Computed values

r2SCAN with HSE06 band edges predicts that P replacing Si (P_Si) in Cu2CdSiSeS3 (Cm) has a donor level (+/0) above E_v of 1.59 eV, a donor level (+/0) below E_c of 0.49 eV, an acceptor level (0/−) above E_v of 1.68 eV and an acceptor level (0/−) below E_c of 0.41 eV. r2SCAN with HSE06 band edges predicts that Al on Si's site in Mg3Al2Si3O12 (Ia-3d) (remark: further charges may be stable) has an acceptor level (0/−) above E_v of 1.75 eV and an acceptor level (0/−) below E_c of 5.31 eV. HSE06 gives C on Nb's site in B-Nb2O5 (C2/c) a transition level (3+/−) above E_v of 1.86 eV and a transition level (3+/−) below E_c of 2.24 eV. r2SCAN gives a missing Sn atom (v_Sn) in rutile tin(IV) oxide (P42/mnm) (remark: v_Sn(-4) may not be converged; v_Sn can rearrange into a lower defect) a transition level (3−/4−) above E_v of 1.67 eV. HSE06 gives Al replacing Zr (Al_Zr) in HfZr3O8 (I-42m) (2b position, fractional coordinates 0, 0, 0.5) (remark: further charges may be stable) a transition level (3+/+) above E_v of 1.13 eV, a transition level (3+/+) below E_c of 4.71 eV, a transition level (+/−) above E_v of 1.52 eV and a transition level (+/−) below E_c of 4.32 eV. r2SCAN+rVV10 with HSE06 band edges gives a Ta interstitial (Ta_i) in sulvanite-type copper tantalum telluride an acceptor level (0/−) above E_v of 1.48 eV and an acceptor level (0/−) below E_c of 0.24 eV. HSE06 predicts that N replacing O (N_O) in BaPr2Sc2O7 (P42/mnm) (Wyckoff position 8j (0.31, 0.31, 0.29)) (remark: further charges may be stable; 4f levels left out) has an acceptor level (0/−) above E_v of 2.12 eV and an acceptor level (0/−) below E_c of 3.06 eV. r2SCAN+rVV10 with HSE06 band edges gives Br replacing S (Br_S) in platinum disulphide (PtS2) (R-3m) a donor level (+/0) above E_v of 1.17 eV and a donor level (+/0) below E_c of 0.59 eV.